Task: estimate the r²SCAN + spin-orbit coupling result for orthorhombic rubidium cadmium bromide (RbCdBr3) (space group Pnma).
Answer: r2SCAN Eg w/ SOC 3.45 eV

Q: What does r²SCAN + spin-orbit coupling give for orthorhombic BaH2?
A: The r2SCAN Eg w/ SOC is 3.30 eV.